C₁₅H₁₁ClN₂O₃ in P-1
functional: r2SCAN+rVV10
electrons per atom (filled shells, N 2p): 3.4
band centre from the valence band top (filled shells, N 2p): -3.44 eV
electrons per atom (filled shells, Cl 3p): 5.1
band centre from the valence band top (filled shells, Cl 3p): -2.67 eV

Ni₂PtZn₄ in I4/mmm
functional: r2SCAN
absorption of a small sphere in water (400 to 700 nm): 25 μm²/μm³
absorption of a small sphere in water (700 to 1350 nm): 4.0 μm²/μm³

NiSi₄P₄ in P1
functional: r2SCAN
elastic constant (C44): 66.0 GPa
elastic constant (C55): 77.9 GPa
elastic constant (C66): 79.6 GPa
elastic constant (C14): -4.8 GPa
elastic constant (C15): 14.7 GPa
elastic constant (C16): 2.9 GPa

Ba₂Pt₃AgIn₄ in P-4m2
functional: r2SCAN
electrons per atom (filled shells, Ba 5p): 6.0
band centre from the Fermi level (filled shells, Ba 5p): -13.64 eV
electrons per atom (filled shells, Pt 5d): 9.2
band centre from the Fermi level (filled shells, Pt 5d): -2.91 eV
electrons per atom (filled shells, Ag 4d): 9.8
band centre from the Fermi level (filled shells, Ag 4d): -5.28 eV

amorphous Si₀.₂Hf₀.₈O₂/Ge interface
functional: r2SCAN
remark: a learned potential made the glass; this method failed its lab check
insulator density: 7.285 g/cm³
insulator's optical permittivity: 3.510

Ti₃GeO in Cmcm
functional: r2SCAN
bulk modulus: 176 GPa

melt-quenched amorphous 53.8La₂O₃–46.2HfO₂ (mol%)
functional: r2SCAN+rVV10
remark: a learned potential made the glass
electronic dielectric constant: 4.28
static dielectric constant: 25.9

ScZr9Al2 in P4/mmm
functional: r2SCAN
nearest neighbours (Zr–Zr): 3.08 Å
nearest neighbours (Zr–Al): 3.09 Å
nearest neighbours (Sc–Zr): 3.14 Å